First-principles data

ZrOS [P213] by derived from G0W0 from r²SCAN (with r²SCAN's spin-orbit coupling added) -> calculated mismatch between 0.8 eV and the gap by G0W0 with spin-orbit coupling 2.95 eV